DFT results

a (101̄0)-oriented CaCo₂F₆ surface (P3̄1m) (top layer CoF₂, then CaF₂) was studied in r²SCAN+U, where its moment within spheres of topmost atoms (Co) equals 2.50 μB.

Within DFT (r2SCAN), a (101)-oriented CaLa₂Cu₂O₆ surface (I4/mmm) (top layer CuO, then O) is found to have a moment within spheres of topmost atoms (Cu) of 0.49 μB.

a (110)-oriented CeSn₃ surface (Pm3̄m) (top layer a half layer of Sn, then CeSn) was studied in DFT (r2SCAN), where its moment within spheres of topmost atoms (Ce) equals 1.02 μB.

Within DFT (r2SCAN), a (110)-oriented VWO₄ surface (Cmmm) (top layer a half layer of V, then O) is found to have a moment within spheres of topmost atoms (V) of 1.22 μB.

The (101) surface of Cs2KTiF6 (Immm) (ending in half a plane of K over Cs) was studied in r²SCAN+U (remark: The ionisation energy lies outside the usual range, so it may be wrong), where its moment within spheres of topmost atoms (Ti) equals 0.70 μB.

Within DFT (r2SCAN), a (213̄1)-oriented V₃AsTe₃ surface (P6₃/m) (top layer V, then Te) is found to have a moment within spheres of topmost atoms (V) of 0.73 μB.

Within DFT (r2SCAN), a (100)-oriented PrCoSb₂ surface (P4/nmm) (top layer PrCoSb₂, then PrCoSb₂) (remark: 4f moments left out) is found to have a moment within spheres of topmost atoms (Co) of 1.52 μB.

a (011)-oriented copper(II) monofluorophosphate surface (P1̄) (top layer F, then O) was studied in DFT (r2SCAN), where its moment within spheres of topmost atoms (Cu) equals 0.71 μB.